First-principles data

## monoclinic V2W3Al (C2/m)
r2SCAN results
cohesive energy: 6.22 eV/atom
DOS at the Fermi level: 0.69 per eV per atom
unrenormalized Sommerfeld coefficient γ_0: 9.78 mJ/(mol K²)
mass density: 12.65 g/cc
formation energy with SOC: -0.070 eV/atom

## Ag3In in which Cu and Zn respectively replace 5 of 15 Ag and 2 of 5 In atoms
r2SCAN results
excess volume relative to the pure elements: -4.89 %
formation energy relative to the pure elements: -0.00259 eV/atom
ΔE vs. competing phases: 0.047 eV/atom